Calculated properties

LiAuI2 in I-42m was studied in r2SCAN+rVV10, where its unit cell volume equals 526.9 Å³ and its number of atoms in the cell equals 16. BeAl<sub>14</sub>SiC<sub>12</sub> in Cm was studied in SCAN, where its cell volume V equals 618.8 Å³, its number of atoms in the cell equals 56 and its volume per atom equals 11.05 Å³. Within DFT-r2SCAN, HfAuGa2 in P4/mmm is found to have a volume of the unit cell of 68.56 Å³ and a number of atoms in the cell of 4. LaAgO<sub>2</sub> in R-3m was studied in BEEF-vdW, where its volume of the unit cell (hexagonal axes) equals 241.3 Å³, its number of atoms in the cell equals 12 and its volume per atom equals 20.11 Å³. Within PET-OMat-S (machine-learned potential), HfNb in R-3m is found to have a unit cell volume (hexagonal axes) of 123.1 Å³ and a number of atoms in the cell of 6. NdNi₂SnSb in P4/nmm was studied in DFT-r2SCAN, where its volume of the conventional unit cell (Z = 2) equals 195.5 Å³ and its volume per atom equals 19.55 Å³. KMo<sub>2</sub>O<sub>4</sub> in P-1 was studied in DFT-HSE06, where its unit cell volume (Z = 2) equals 193.6 Å³. AgHg<sub>2</sub>GaS<sub>4</sub> in I-42m was studied in DFT-r2SCAN, where its volume of the unit cell (16 atoms) equals 379.6 Å³ and its volume per atom equals 23.72 Å³. Al2NAs in Cm was studied in DFT-PBEsol, where its unit cell volume equals 377.1 Å³ and its number of formula units Z equals 6. Within DFT-r2SCAN, Mg<sub>2</sub>RhIn<sub>2</sub> in Ibam is found to have a volume of the conventional unit cell of 430.4 Å³, a number of atoms in the cell of 20 and a volume per atom of 21.52 Å³. Within PET-OMat-S (machine-learned potential), D022 vanadium trialuminide is found to have a volume of the unit cell of 117.7 Å³, a number of formula units Z of 2 and a volume per atom of 14.72 Å³. Mn<sub>4</sub>Fe<sub>5</sub> in I4/mmm was studied in DFT-r2SCAN, where its cell volume (Z = 2) equals 230.9 Å³.